Computed values

a-O$_{0.6}$Ga$_{0.4}$, point defect $\mathrm{V_{O}}$, mean across sites, Fermi energy at the valence band edge, with molecular O$_{2}$ as the reference state by DFT-r2SCAN (remark: the same calculation in HSE06 failed its lab check; a learned potential made the glass) -> formation energy E^f[X^q] at q = +2 -0.51 eV, formation energy E^f[X^q] at q = +1 2.16 eV, formation energy E^f[X^q] at q = 0 3.74 eV, formation energy E^f[X^q] at q = -1 7.40 eV, formation energy E^f[X^q] at q = -2 10.43 eV
a-O$_{0.6667}$Hf$_{0.1667}$Si$_{0.1667}$, point defect $\mathrm{Mo_{Hf}}$, averaged over sites, E$_{F}$ = E$_{VBM}$, chemical potentials from bcc Mo and hcp Hf by DFT-r2SCAN (remark: the same calculation in HSE06 failed its lab check; a learned potential made the glass) -> formation energy E^f[X^q] at q = +2 2.20 eV, formation energy E^f[X^q] at q = +1 3.59 eV, formation energy E^f[X^q] at q = 0 5.79 eV, formation energy E^f[X^q] at q = -1 8.83 eV
a-O$_{0.6}$La$_{0.2}$Al$_{0.2}$, point defect $\mathrm{Ge_{La}}$, mean over sites, Fermi level at the valence band's top, against Ge and double hcp La by DFT-r2SCAN (remark: the same calculation in HSE06 failed its lab check; a learned potential made the glass) -> formation energy E^f[X^q] at q = +1 3.23 eV, formation energy E^f[X^q] at q = 0 6.08 eV, formation energy E^f[X^q] at q = -1 7.73 eV
a-O$_{0.5714}$Al$_{0.2857}$Mg$_{0.1429}$, point defect $\mathrm{H_{i}}$, mean across sites, Fermi energy at the valence band edge, with molecular H$_{2}$ as the reference state by DFT-r2SCAN (remark: the same calculation in HSE06 failed its lab check; a learned potential made the glass) -> formation energy E^f[X^q] at q = +1 -2.33 eV, formation energy E^f[X^q] at q = 0 1.87 eV, formation energy E^f[X^q] at q = -1 3.44 eV
GeO2, neutral O vacancy, α-quartz, charge 0 by DFT-r2SCAN (remark: this method missed its lab check) -> ΔE$_{f}$ referenced to half a gas-phase O$_{2}$ molecule 3.33 eV
amorphous Si2N2O, N vacancy, mean over sites, Fermi level at the valence band's top, against N2 molecules by DFT-HSE06 (remark: this method failed its lab check in oxides; a learned potential made the glass; a lower structure may be missing) -> formation energy E^f[X^q] at q = +1 1.05 eV, formation energy E^f[X^q] at q = 0 3.74 eV, formation energy E^f[X^q] at q = -1 6.77 eV
a-O$_{0.6667}$Zr$_{0.3333}$, point defect $\mathrm{Te_{Zr}}$, mean over sites, Fermi level at the valence band's top, against trigonal Te and ω-Zr by DFT-r2SCAN (remark: the same calculation in HSE06 failed its lab check; a learned potential made the glass) -> formation energy E^f[X^q] at q = +2 5.56 eV, formation energy E^f[X^q] at q = +1 7.37 eV, formation energy E^f[X^q] at q = 0 8.37 eV, formation energy E^f[X^q] at q = -1 11.94 eV